r2SCAN gives CdCu3O4 in Pm-3n a mean atomic volume of 11 Å3/atom. Eliashberg theory (on r²SCAN's linear response, with PBEsol's spin-orbit correction) predicts that Au4BaCa in P6/mmm has a linear specific heat coefficient γel (r2SCAN, incl. any SOC correction) of 6.04 mJ/(mol K²), an anisotropic Migdal–Eliashberg critical temperature Tc (r²SCAN, SOC-corrected where applicable) of 0.4 K, a λep of 0.41, a superconducting transition temperature from isotropic Eliashberg theory of 0.0 K, a r2SCAN λ⟨ω²⟩ with spin-orbit correction where applied of 23 meV² and an ω_log (r2SCAN, with any SOC correction) of 5.0 meV. r2SCAN gives 193Ir Mössbauer spectroscopy of Ir3NiSn4Sr2 in P-4m2 a mean IS (vs. metallic Ir) of 0.22 mm/s. r2SCAN predicts that Zn3In2Te2 in R-3m has a calculated E_gap of 0.0 eV. r2SCAN gives Ge2MoV5 in P-4m2 (spin-orbit: if heavy) an ω_log (r2SCAN, with any SOC correction) of 23.5 meV, a r2SCAN London penetration depth λL in the clean limit, including any SOC correction of 97 nm, a clean-limit coherence length (r2SCAN, with any SOC correction) of 6 nm, a relative spread of the superconducting gap over the Fermi surface (r2SCAN, with any SOC correction) of 39 % and a r2SCAN λ⟨ω²⟩ with spin-orbit correction where applied of 694 meV². r²SCAN+rVV10 predicts that SrMgZn2Ge2 in P-3m1 (-1.6% biaxial strain in the (0001) plane) has a density of states within about 0.2 eV of the Fermi energy of 0.113 states/eV per atom, an energy difference ΔE with respect to the unstrained lattice of 5.833 meV per atom and an average in-plane stress (σxx + σyy)/2 (tensile > 0) of -2.920 GPa. r²SCAN+rVV10 with HSE06 band edges gives the RbLaS2(0001)/trigonal Si3N4(10-10) heterojunction a ΔEv (film relative to the substrate) of -0.82 eV and a ΔEc (film relative to the substrate) of -3.53 eV. r2SCAN predicts that CuPt9Zr2 in P4/mmm has a C11 of 324 GPa, a C12 of 189 GPa, a C13 of 200 GPa, a C33 of 317 GPa, a C44 of 113 GPa and a C66 of 99.1 GPa. r2SCAN gives Al5Ti in P6322 a formation energy of -0.2 eV per atom. r²SCAN+rVV10 with HSE06 band edges gives the AgAlTe2(101)/NaYS2(10-14) heterojunction a ΔEv (film relative to the substrate) of 1.24 eV and a ΔEc (film relative to the substrate) of 0.0237 eV. r²SCAN+rVV10 gives Te4Ti2Zr in C2/m (remark: metallic, and in good metals electrons carry most of the heat) a K/G of 1.47, a longitudinal elastic wave velocity (vl) of 4.06 km s⁻¹, a shear wave velocity of 2.42 km s⁻¹, an average speed of sound of 2.68 km s⁻¹, a θD of 270 K and an amorphous limit of the lattice thermal conductivity of 0.57 W/(m·K). r2SCAN gives Fe4Ti5V in P4/mmm a plasma frequency of 2.79 eV, a root-mean-square Fermi velocity of 2.88 ×10⁵ m/s, a λ × ρ0 of 22.0 ×10⁻¹⁶ Ω m², a minimum plasma frequency of 2.05 eV, a highest plasma frequency ωp in any direction of 3.09 eV and a resistivity scaling figure of merit ρλ for the best axis of 17.4 ×10⁻¹⁶ Ω m². r2SCAN predicts that BaMn2O8 in Fddd has a principal component of the electric field gradient at the barium site of 17.3 ×10²¹ V/m², a (Vxx − Vyy)/Vzz at the Ba site of 0.97, an absolute value of the nuclear quadrupole coupling constant of barium of 98.9 MHz, a highest-frequency Ba NQR line of 56.7 MHz, a principal component of the electric field gradient at the manganese site of 9.42 ×10²¹ V/m² and a (Vxx − Vyy)/Vzz at the Mn site of 0.17. r²SCAN+rVV10 and r²SCAN gives Cu3NbTe2Se2 in Cmm2 a maximum e33 over all directions of 0.17 C/m², an effective d33 along the optimum direction of 3.2 pC/N, a largest piezoelectric shear constant d of 5.7 pC/N, an absolute hydrostatic piezoelectric constant dh of 1.8 pC/N, a maximum longitudinal piezoelectric voltage coefficient of 43.1 mV m/N and a maximum thickness-mode electromechanical coupling coefficient k_t² of 0.6 %. HSE06 gives ordered Mg0.5Zn0.5NaF3 in Fm-3m (remark: without LO-TO splitting) a maximum zone-center phonon frequency (no LO-TO splitting) of 572 1/cm. HSE06 predicts that RaGdAgSe3 in Cmcm has a calculated E_gap of 2.1 eV.